compound; symmetry; system; functional; remark; result
SnHg2ZnTe4; R3m; -; r2SCAN; -; E_f -0.20 eV per atom
orthorhombic SrTeS3; Pnma, orthorhombic; -; r2SCAN+rVV10; -; "energy above the convex hull 41 meV per atom; crystal binding energy relative to isolated atoms 3.73 eV per atom; crystal density 3.92 g/cm³; formation enthalpy with spin-orbit coupling -0.987 eV per atom"
arsenopyrite-type RuSbS; -; hydrogen interstitial; r2SCAN with HSE06 band edges; -; "unpaired electron number in the q = +1 state 0.00; unpaired electron number in the q = 0 state 1; unpaired electron number in the q = -1 state 0.00"
Rb2NaAl6F21; C2; Al on Na's site, in the growth that favours it most; r2SCAN with HSE06 band edges; "further charges may be stable; By its imaginary polar vibration the perfect crystal would distort at 0 K, and these numbers are for the undistorted form"; "formation energy in the +2 charge state with the Fermi level at the valence band maximum -12.13 eV; formation energy in the +1 charge state with the Fermi level at the valence band maximum -4.18 eV; formation energy in the 0 charge state with the Fermi level at the valence band maximum 3.04 eV"